formula & symmetry & case & functional & remark & Seebeck coefficient at 600 K (doping 1e+18 per cm³) [μV/K] & Seebeck coefficient at 600 K (doping 1e+19 per cm³) [μV/K] & Seebeck coefficient at 600 K (doping 1e+20 per cm³) [μV/K] & Seebeck coefficient at 600 K (doping 1e+21 per cm³) [μV/K] \\
\hline
orthorhombic CoSbS & Pbca & positive charge carriers (holes) & r2SCAN + SOC & The undoped crystal's own electrons and holes change the coefficient by 10 μV/K or more up to 10¹⁹ per cm³ at 600 K and up to 10²⁰ at 900 K, and the second set's often at heavier doping and lower temperature too. Those values, of which some even have their sign reversed, hang on the gap, and on giving electrons and holes the same relaxation time. r2SCAN usually makes a gap too narrow. HSE06 gives these bands a gap of 1.32 eV & 334 & 529 & 343 & 156 \\